DFT results

Within HSE06, hexagonal K3Bi in P63/mmc is found to have a unit cell volume (8 atoms) of 364.4 Å³. Ga₅RuY in P4/mmm, #123 was studied in vdW-DF3-opt2, where its unit cell volume (7 atoms) equals 126.4 Å³. Zn₂PdBaSi in I4mm, #107 was studied in HISS, where its unit cell volume equals 208.2 Å³, its number of formula units Z equals 2 and its volume per atom equals 20.82 Å³. Within r²SCAN, hexagonal TiB₂ is found to have a unit cell volume (3 atoms) of 25.60 Å³. Within PBEsol, BiRaO₂I in Cmcm, #63 is found to have a unit cell volume of 517.2 Å³ and a number of formula units Z of 4. ordered PtZn₀.₅Hg₀.₅Si₂ in P-3m1, #164 was studied in PBEsol, where its unit cell volume (8 atoms) equals 140.8 Å³. AcSrS₂F in P4/nmm, #129 was studied in r2SCAN+rVV10, where its unit cell volume (Z = 2) equals 234.0 Å³ and its volume per atom equals 23.40 Å³. Pd2Cu2Sn in C2/m was studied in PBEsol, where its unit cell volume equals 144.8 Å³ and its number of formula units Z equals 2. LiTl in Fd-3m was studied in r²SCAN, where its unit cell volume (Z = 8) equals 346.9 Å³ and its volume per atom equals 21.68 Å³. Within r²SCAN, InPtTm in P-62m, #189 is found to have a unit cell volume of 188.6 Å³ and a number of formula units Z of 3. Within PBEsol, ScLu₃La₄O₁₂ in P-1, #2 is found to have a unit cell volume (Z = 1) of 281.0 Å³ and a volume per atom of 14.05 Å³. TiNbSe4 in P2/m was studied in optB88-vdW, where its unit cell volume (6 atoms) equals 135.6 Å³. Within r²SCAN, Fe₂LiP₂ in I4/mmm, #139 is found to have a unit cell volume of 126.0 Å³ and a number of atoms in the cell of 10. Within OFR2, MoPd3 in R-3m is found to have a unit cell volume (hexagonal axes, Z = 3) of 176.9 Å³ and a volume per atom of 14.74 Å³. Within PBEsol, Al₂GaIn₃P₂As₄ in Pm, #6 is found to have a unit cell volume (12 atoms) of 294.0 Å³. InLiAg₆S₄ in I222, #23 was studied in PBE, where its unit cell volume (24 atoms) equals 590.6 Å³ and its volume per atom equals 24.61 Å³.